Calculations on TiRh3 [Pm-3m] with revPBE yield an a-axis length of 3.866 angstrom. In experiments on TiRh3 (Pm-3m), a = 3.823 Å (L1_2).
Calculations on Sr3Sc(BO3)3 [R-3] with DFT (r2SCAN) yield an average frequency weighted by the Sr partial VDOS of 136 cm⁻¹, an average frequency weighted by the Sc partial VDOS of 290 cm⁻¹, an average frequency weighted by the B partial VDOS of 899 cm⁻¹ and an average frequency weighted by the O partial VDOS of 467 cm⁻¹.
Calculations on Zn2GaAsO6 [C2/c] with DFT (r2SCAN) yield a Ga NQCC (absolute value) of 24.9 MHz, a highest nuclear quadrupole resonance frequency of gallium of 12.5 MHz, an electric field gradient Vzz at As of 3.27 ×10²¹ V/m², a quadrupole asymmetry parameter for arsenic of 0.99, an As NQCC (absolute value) of 24.6 MHz and a highest nuclear quadrupole resonance frequency of arsenic of 14.2 MHz.
Calculations on Fe3CoGa [Cm] (u: 4.0, double counting: fixed, bands: r2scan, kelvin: 600) with r2SCAN+DMFT at 600 K with U = 4 eV and a fixed double counting, paramagnetic yield a paramagnetic DMFT band gap of 0.0 eV, a largest screened local moment along one axis from paramagnetic DMFT of 2.17 μ_B and a largest equal-time local moment ⟨m_z²⟩^(1/2) from dynamical mean-field theory (DMFT) of 2.54 μ_B.
With DFT (r2SCAN), we obtain for HfTiMnFe [P4mm] an ε2 at 3 eV excluding the intraband (Drude) term of 16 and an ε2 at 5 eV excluding the intraband (Drude) term of 9.8.
With r2SCAN + spin-orbit coupling, we obtain for K2TiO3 [Cmcm] an energy separation of the spin-split valence bands of 0.00 meV, a linear-in-k valence-band spin-splitting parameter of 0.00 eV Å, a spin-splitting energy ΔE (CB) of 0.00 meV and a linear spin-splitting coefficient of the conduction band of 0.00 eV Å.
Calculations on the point defect F_{i} in Sr2GeO4 [Pna2_1] with DFT (r2SCAN) yield a binding energy of an extra fluorine atom to the host lattice of 1.15 eV, a volume change on inserting one F atom of 11.4 Å3 and a M_tot(host cell + one F atom) − M_tot(host cell) of 1 μ_B.
Calculations on LaV2Fe9 [R-3m] with DFT (r2SCAN) (remark: metallic, and in good metals electrons carry most of the heat) yield a bulk/shear modulus ratio of 1.95, a P-wave velocity VP of 5.40 km/s, a transverse elastic wave velocity vt of 2.98 km/s, an average speed of sound of 3.32 km/s, a TD of 409 K and a κph,min of 1.1 W/m-K.